Computed values

1. Sr2CuSbP in Cmc21: r2SCAN+rVV10 lightness (L*) 63, a* (CIELAB colour) -6, b* value 4, metric chroma C*_ab 8
2. Zr6NiGa2 in P-62m: r2SCAN, for the best-conducting or the mean polarisation (remark: above a zero of ε1 at 3.13 eV that is too damped to count) lowest plasmon energy ħω_p (highest-conductivity or averaged polarization) 16.94 eV